Calculated properties

Task: estimate the WC result for rutile-type SiO<sub>2</sub>.
Answer: formation energy -2.83 eV per atom
As measured, it has a formation enthalpy of -874.4 kJ/mol (stishovite, 298 K).

Q: What does PBE0 give for trigonal HfMo2O8 (P-3m1)?
A: The formation energy is -2.42 eV per atom.

Task: estimate the r2SCAN result for LiCrTi<sub>2</sub>O<sub>6</sub> (I4<sub>1</sub>/amd).
Answer: formation energy -2.92 eV per atom

Task: estimate the PBE result for InAg<sub>2</sub>Sb (P-6m2).
Answer: formation energy 0.02 eV per atom

Q: What does optB86b-vdW give for RhO(OH) (Pmn21)?
A: The formation energy is -0.97 eV per atom.

Q: What does PET-MAD-S 1.6 (machine-learned potential) give for Ta3NbC2 (P3m1)?
A: The formation energy is -0.70 eV per atom.

Task: estimate the r2SCAN+rVV10 result for InSnBr<sub>3</sub> (R3c).
Answer: formation energy -0.76 eV per atom

Q: What does r2SCAN give for Ca(N<sub>3</sub>)<sub>2</sub> (I422)?
A: The formation energy is -0.17 eV per atom.
Experimentally, Ca(N3)2 (orthorhombic, Fddd) has a formation enthalpy of 14 kJ/mol.

Task: estimate the r2SCAN result for Mo<sub>2</sub>CoNi (Pmmm).
Answer: formation energy 0.10 eV per atom

Task: estimate the r2SCAN result for SrBeSiO<sub>4</sub> (P6<sub>3</sub>).
Answer: formation energy -3.19 eV per atom

Task: estimate the r2SCAN result for B<sub>4</sub>AsP<sub>3</sub> (P-43m).
Answer: formation energy -0.38 eV per atom

Task: estimate the r2SCAN+rVV10 result for Cs<sub>7</sub>RbTe<sub>2</sub>S<sub>10</sub> (P1).
Answer: formation energy -1.03 eV per atom